Computed values

Compound, Symmetry, System, Method, Result
barium gold sulfide BaAu2S2, I41/amd, "temperature: 600, bands: hse06, carriers: holes, doping: 19", "AMSET without the carriers' screening of phonons (r2SCAN's bands fitted to HSE06's, with spin-orbit coupling)", "hole mobility at 600 K (AMSET) 4 cm2/V·s; AMSET-calculated p-type mobility at 600 K along the axis with the second-highest mobility 6 cm2/V·s; POP share of the total hole scattering rate at 600 K (pure crystal) 99 %; polar optical phonon scattering rate of holes in the pure crystal at 600 K 496.8 per ps; hole mobility at p = 10¹⁹ cm⁻³ and 600 K (AMSET) 4 cm2/V·s; hole conductivity σp from AMSET (10¹⁹ holes/cm³, 600 K) 7 S/cm"
francium beryllium arsenide FrBe4As3, P4/mmm, -, r²SCAN, mn* parallel to the (001) plane 0.32 m_e; electron effective mass along c 0.53 m_e
YZnNiGe2, I-4m2, -, GGA-PBEsol, lowest zone-centre optic mode frequency (negative when imaginary) 55.99 cm-1
Rb3Au7, Cmmm, -, r²SCAN, shear modulus of elasticity 17 GPa; E 47 GPa